[TASK] MgBe₅As₂Se₃ (Imm2, no. 44): calculated energy difference ΔEg between the smallest direct and fundamental band gaps in TASK = 0.04 eV